Simulation summary

| formula | symmetry | case | theory | energy of substitution [eV] |
|---|---|---|---|---|
| AuInSn | F-43m | Ga substituting for In, 1 in 8 | HSE06 hybrid DFT | 0.14 |
| Sn4IrRh3Ba2 | P-4m2 | Cd substituting for Sn (Cd_Sn) (site 2 of 3), substitution level 1/16 | HSE06 hybrid DFT | 0.69 |